Simulation summary

* Ba3CrHf2O9 (C2/m): r2SCAN+U K/G 1.55, longitudinal sound velocity v_L 6.37 km/s, transverse elastic wave velocity v_t 3.75 km/s, mean sound velocity v_m 4.16 km/s, θ_D 518 K, amorphous limit of the lattice thermal conductivity 1.4 W/m-K
* Pd2ZrMgSb2 (I-42d): r²SCAN K/G 2.25, longitudinal sound velocity v_L 4.80 km/s, transverse elastic wave velocity v_t 2.54 km/s, mean sound velocity v_m 2.84 km/s, θ_D 305 K, amorphous limit of the lattice thermal conductivity 0.72 W/m-K
* GaBaPO (P3m1): r²SCAN K/G 2.09, longitudinal sound velocity v_L 4.74 km/s, transverse elastic wave velocity v_t 2.56 km/s, mean sound velocity v_m 2.86 km/s, θ_D 305 K, amorphous limit of the lattice thermal conductivity 0.70 W/m-K
* W2Mo (P-3m1): r²SCAN (remark: metallic, and in good metals electrons carry most of the heat) K/G 2.04, longitudinal sound velocity v_L 5.57 km/s, transverse elastic wave velocity v_t 3.03 km/s, mean sound velocity v_m 3.38 km/s, θ_D 401 K, amorphous limit of the lattice thermal conductivity 1.0 W/m-K
* Pd2Ca6Si (P-62m): r²SCAN (remark: metallic, and in good metals electrons carry most of the heat) K/G 2.62, longitudinal sound velocity v_L 4.33 km/s, transverse elastic wave velocity v_t 2.18 km/s, mean sound velocity v_m 2.44 km/s, θ_D 241 K, amorphous limit of the lattice thermal conductivity 0.53 W/m-K
* Nb4Ca3O12F2 (R-3m): r²SCAN K/G 1.50, longitudinal sound velocity v_L 7.77 km/s, transverse elastic wave velocity v_t 4.61 km/s, mean sound velocity v_m 5.11 km/s, θ_D 639 K, amorphous limit of the lattice thermal conductivity 1.7 W/m-K
* Mn3B2O6 (Pnnm): r2SCAN+U K/G 2.48, longitudinal sound velocity v_L 7.08 km/s, transverse elastic wave velocity v_t 3.63 km/s, mean sound velocity v_m 4.06 km/s, θ_D 553 K, amorphous limit of the lattice thermal conductivity 1.7 W/m-K
* In3La2Ge3 (Pmmm): r²SCAN (remark: metallic, and in good metals electrons carry most of the heat) K/G 2.02, longitudinal sound velocity v_L 3.83 km/s, transverse elastic wave velocity v_t 2.09 km/s, mean sound velocity v_m 2.33 km/s, θ_D 239 K, amorphous limit of the lattice thermal conductivity 0.53 W/m-K